First-principles data

Co2Ru2Ir5 (space group P-1) was studied in r2SCAN, where its ωp equals 3.58 eV, its vF,rms equals 2.50 ×10⁵ m/s, its ρ0λ product equals 10.4 ×10⁻¹⁶ Ω m², its minimum plasma energy ħω_p equals 2.96 eV, its maximum plasma frequency equals 3.96 eV and its ρ × λ (best axis) equals 8.85 ×10⁻¹⁶ Ω m². Within r2SCAN, VCoRuSi (space group F-43m) is found to have an ωp of 1.55 eV, a vF,rms of 1.74 ×10⁵ m/s, a ρ0λ product of 51.8 ×10⁻¹⁶ Ω m² and a spin polarization of the current of 100 %. ScHfB4 (space group P6/mmm, no. 191) was studied in r2SCAN, where its ωp equals 5.51 eV, its vF,rms equals 7.36 ×10⁵ m/s, its ρ0λ product equals 12.2 ×10⁻¹⁶ Ω m², its minimum plasma energy ħω_p equals 5.48 eV, its maximum plasma frequency equals 5.52 eV and its ρ × λ (best axis) equals 11.9 ×10⁻¹⁶ Ω m². Within r2SCAN, HfNi2Ir (space group P4/mmm) is found to have an ωp of 3.99 eV, a vF,rms of 3.53 ×10⁵ m/s, a ρ0λ product of 13.4 ×10⁻¹⁶ Ω m², a minimum plasma energy ħω_p of 3.78 eV, a maximum plasma frequency of 4.38 eV and a ρ × λ (best axis) of 9.66 ×10⁻¹⁶ Ω m².